DFT results

With SG4, we obtain for Ti3GaC (space group No. 221) a conventional cell volume (5 atoms) of 69.96 Å³. With r2SCAN, we obtain for Ba2ZrHfO6 (space group No. 225) a conventional cell volume of 586.3 Å³ and a number of formula units Z of 4. Calculations on GaSn11 (space group No. 8) with PET-MAD-S 1.6 (machine-learned potential) yield a conventional cell volume of 641.0 Å³, a number of formula units Z of 2 and a volume per atom of 26.71 Å³. With EAM (force field), we obtain for Zr3Fe2Au (space group No. 123) a conventional cell volume (Z = 1) of 105.5 Å³. With r2SCAN, we obtain for Sr2InRuO6 (space group No. 8) a conventional cell volume of 820.8 Å³ and a number of atoms in the cell of 60. Calculations on PdSnSe (space group No. 198) with r2SCAN yield a conventional cell volume (Z = 4) of 254.2 Å³ and a volume per atom of 21.18 Å³. Calculations on TlInS2-III with LDA yield a conventional cell volume (Z = 2) of 183.5 Å³. With HSE06, we obtain for Li3AlGa2O6 (space group No. 8) a conventional cell volume (24 atoms) of 253.5 Å³ and a volume per atom of 10.56 Å³. Calculations on Ca3MgSe4 (space group No. 221) with LDA yield a conventional cell volume (Z = 1) of 187.5 Å³. Calculations on Sc2MgB6 (space group P6/mmm) with r2SCAN yield a conventional cell volume of 89.01 Å³ and a number of atoms in the cell of 9. With r2SCAN+D3(BJ)-ATM, we obtain for LaAg2Al2 (space group P4/nmm) a conventional cell volume (10 atoms) of 210.8 Å³. Calculations on AlB2P3 (space group P3m1) with SOGGA yield a conventional cell volume of 84.05 Å³ and a number of atoms in the cell of 6. Calculations on IrAl2 (space group No. 123) with PBE yield a conventional cell volume (Z = 1) of 52.25 Å³ and a volume per atom of 17.42 Å³. With r2SCAN+rVV10, we obtain for K3LaBi2 (space group No. 122) a conventional cell volume of 1065 Å³ and a number of atoms in the cell of 24. With r2SCAN, we obtain for Sr4Ce4O11(O2) (space group No. 6) a conventional cell volume of 325.9 Å³ and a number of formula units Z of 1. With r2SCAN, we obtain for ScGa5As (space group No. 119) a conventional cell volume (Z = 6) of 806.8 Å³. Calculations on TlMnF4 (space group C2/c) with r2SCAN+rVV10 yield a conventional cell volume of 352.3 Å³, a number of formula units Z of 4 and a volume per atom of 14.68 Å³. With r2SCAN, we obtain for W4Pt4Ag3Au (space group No. 107) a conventional cell volume (24 atoms) of 386.1 Å³. Calculations on PbCr2GeO6 (space group No. 99) with rev-vdW-DF2 yield a conventional cell volume of 124.9 Å³ and a number of formula units Z of 1. Calculations on Cs2LiScCl6 (space group No. 164) with r2SCAN+rVV10 yield a conventional cell volume (Z = 1) of 273.7 Å³. With PET-OMat-S (machine-learned potential), we obtain for Si5C3 (space group No. 8) a conventional cell volume (16 atoms) of 205.3 Å³ and a volume per atom of 12.83 Å³. With r2SCAN+rVV10, we obtain for Cu2HgSnTe2S2 (space group No. 1) a conventional cell volume of 200.3 Å³, a number of formula units Z of 1 and a volume per atom of 25.04 Å³. With vdW-DF-cx, we obtain for Ga2TeSe (space group P-3m1) a conventional cell volume (8 atoms) of 220.9 Å³ and a volume per atom of 27.61 Å³. Calculations on NiSi (space group Fm-3m) with PBEsol yield a conventional cell volume of 102.8 Å³, a number of formula units Z of 4 and a volume per atom of 12.84 Å³.